Simulation summary

Within DFT (r2SCAN), cesium yttrium pyrophosphate in P21/c is found to have a unit cell volume (44 atoms) of 741.4 Å³. Within rev-vdW-DF2, Sn<sub>4</sub>SSe<sub>2</sub>Te in #25 is found to have a unit cell volume of 235.3 Å³, a number of formula units Z of 1 and a volume per atom of 29.41 Å³. Within DFT-PBEsol, In<sub>2</sub>NAs in #115 is found to have a unit cell volume (Z = 1) of 84.58 Å³. NbTi in Pm-3m was studied in DFT-PBE, where its unit cell volume (2 atoms) equals 34.81 Å³. L11 PtCu was studied in DFT-PBE, where its unit cell volume (hexagonal axes) equals 84.33 Å³, its number of formula units Z equals 3 and its volume per atom equals 14.05 Å³. Within BEEF-vdW, CsKMg2SbAs in Imm2 is found to have a unit cell volume of 808.9 Å³, a number of formula units Z of 4 and a volume per atom of 33.70 Å³. hafnium silver sulfide (HfAg<sub>3</sub>S<sub>4</sub>) in #215 was studied in HISS, where its unit cell volume equals 235.1 Å³, its number of atoms in the cell equals 8 and its volume per atom equals 29.38 Å³. SnGeSTe in #6 was studied in DFT (LDA), where its unit cell volume equals 198.2 Å³, its number of atoms in the cell equals 8 and its volume per atom equals 24.78 Å³. Within CAM-B3LYP, tetragonal scheelite BiVO4 in I41/a is found to have a unit cell volume (Z = 4) of 305.7 Å³. zinc-blende MgSe in F-43m was studied in r2SCAN+rVV10, where its unit cell volume (8 atoms) equals 208.3 Å³. Within DFT (r2SCAN), titanium nickel arsenide (Ti<sub>2</sub>Ni<sub>9</sub>As) in #123 is found to have a unit cell volume (Z = 1) of 135.8 Å³. Within DFT-PBEsol, Cu2SSe in P3m1 is found to have a unit cell volume of 212.9 Å³ and a number of formula units Z of 3.